First-principles data

monoclinic PdPbLi₄O₆ (C2) | r2SCAN meta-GGA | bulk-to-shear modulus ratio 2.08 | longitudinal sound velocity v_L 4.96 km s⁻¹ | shear sound velocity 2.69 km s⁻¹ | Debye sound velocity v_D 3.00 km s⁻¹ | Debye temperature 414 K | theoretical minimum κ_L 1.2 W/m-K
tetragonal ordered Ag₂Te₀.₅S₂.₅ (I4/m) | r2SCAN meta-GGA (remark: metallic, and in good metals electrons carry most of the heat) | bulk-to-shear modulus ratio 3.14 | longitudinal sound velocity v_L 4.10 km s⁻¹ | shear sound velocity 1.94 km s⁻¹ | Debye sound velocity v_D 2.18 km s⁻¹ | Debye temperature 242 K | theoretical minimum κ_L 0.61 W/m-K
Y2CoCrO6 (P21/c) | r2SCAN+U | bulk-to-shear modulus ratio 1.95 | longitudinal sound velocity v_L 7.54 km s⁻¹ | shear sound velocity 4.16 km s⁻¹ | Debye sound velocity v_D 4.64 km s⁻¹ | Debye temperature 628 K | theoretical minimum κ_L 1.8 W/m-K
monoclinic SnPd₈Fe₂ (C2/m) | r2SCAN meta-GGA (remark: metallic, and in good metals electrons carry most of the heat) | bulk-to-shear modulus ratio 3.32 | longitudinal sound velocity v_L 4.68 km s⁻¹ | shear sound velocity 2.17 km s⁻¹ | Debye sound velocity v_D 2.44 km s⁻¹ | Debye temperature 295 K | theoretical minimum κ_L 0.83 W/m-K
orthorhombic ZnNi₃La₄ (Pmm2) | r2SCAN meta-GGA (remark: metallic, and in good metals electrons carry most of the heat) | bulk-to-shear modulus ratio 6.10 | longitudinal sound velocity v_L 2.99 km s⁻¹ | shear sound velocity 1.09 km s⁻¹ | Debye sound velocity v_D 1.24 km s⁻¹ | Debye temperature 128 K | theoretical minimum κ_L 0.35 W/m-K
tetragonal InRh₃V₂ (P4/mmm) | r2SCAN meta-GGA (remark: metallic, and in good metals electrons carry most of the heat) | bulk-to-shear modulus ratio 2.22 | longitudinal sound velocity v_L 5.73 km s⁻¹ | shear sound velocity 3.04 km s⁻¹ | Debye sound velocity v_D 3.39 km s⁻¹ | Debye temperature 413 K | theoretical minimum κ_L 1.1 W/m-K
ThB12H12 (Cc) | r2SCAN meta-GGA | bulk-to-shear modulus ratio 1.65 | longitudinal sound velocity v_L 3.14 km s⁻¹ | shear sound velocity 1.82 km s⁻¹ | Debye sound velocity v_D 2.02 km s⁻¹ | Debye temperature 280 K | theoretical minimum κ_L 0.82 W/m-K
tetragonal ZnTa₄Ge (P4/mcc) | r2SCAN meta-GGA (remark: metallic, and in good metals electrons carry most of the heat) | bulk-to-shear modulus ratio 1.65 | longitudinal sound velocity v_L 5.11 km s⁻¹ | shear sound velocity 2.96 km s⁻¹ | Debye sound velocity v_D 3.28 km s⁻¹ | Debye temperature 383 K | theoretical minimum κ_L 0.94 W/m-K